At the GGA-PBEsol level, Mo1 Ta1 (Cmmm) shows a unit-cell volume (Z = 2) of 65.45 Å³ and a volume per atom of 16.36 Å³.

According to r2SCAN meta-GGA, SrCoMoN3 (P21/c) has a unit-cell volume (Z = 8) of 690.2 Å³.

At the r2SCAN meta-GGA level, Cd1 Te4 Zn3 (R3m) shows a unit-cell volume (hexagonal axes) of 724.1 Å³ and a number of formula units Z of 3.

According to SevenNet-0 (machine-learned potential), Mn3 Na1 O6 (C2/m) has a unit-cell volume of 263.1 Å³, a number of formula units Z of 2 and a volume per atom of 13.15 Å³.

At the DFT-LDA level, GaB2N2As (P3m1) shows a unit-cell volume (12 atoms) of 131.5 Å³.

According to r2SCAN meta-GGA, Hf7Ti5N16 (Pm) has a unit-cell volume of 314.3 Å³ and a number of formula units Z of 1.

At the r2SCAN+D3(BJ)-ATM level, BaSrTiRuO6 (F-43m) shows a unit-cell volume of 493.1 Å³ and a number of formula units Z of 4.

According to r2SCAN+U+rVV10, Cs6Mn3Cl14 (P3) has a unit-cell volume of 804.3 Å³, a number of atoms in the cell of 23 and a volume per atom of 34.97 Å³.

At the LAK level, FrCdI3 (Pm-3m) shows a unit-cell volume of 224.6 Å³ and a number of formula units Z of 1.

According to r2SCAN meta-GGA, beta-Ag₂Te (P2₁/c) has a unit-cell volume of 276.6 Å³ and a number of atoms in the cell of 12.

According to r2SCAN meta-GGA, rocksalt YTe has a unit-cell volume of 234.5 Å³ and a number of atoms in the cell of 8.

At the DFT-LDA level, Cu1 V3 (Cmmm) shows a unit-cell volume (Z = 2) of 97.43 Å³.

According to r2SCAN+rVV10, Au1 Ca2 N1 Pt1 (P4/mmm) has a unit-cell volume of 94.51 Å³ and a number of atoms in the cell of 5.

According to WC, Ag1 Au1 In4 Ni2 (P2/m) has a unit-cell volume of 154.9 Å³ and a number of atoms in the cell of 8.

At the MACE-MPA-0 (machine-learned potential) level, Al5 Cu4 Ru1 (C2/m) shows a unit-cell volume (Z = 2) of 285.8 Å³.

According to r2SCAN meta-GGA, Al3 N4 Sc1 (Pm-3m) has a unit-cell volume of 73.56 Å³, a number of formula units Z of 1 and a volume per atom of 9.195 Å³.